We ran DFT-r2SCAN on Cs2MgH4 (I4/mmm) and found that its first-step weight loss due to H2 release is 0.23 %.